According to PET-OMAD-S (machine-learned potential), hydrophilite (calcium chloride) has a cell volume (Z = 2) of 166.2 Å³ and a volume per atom of 27.70 Å³. According to r2SCAN, Ni3Pt7Si in Cmcm has a cell volume (Z = 4) of 636.2 Å³ and a volume per atom of 14.46 Å³.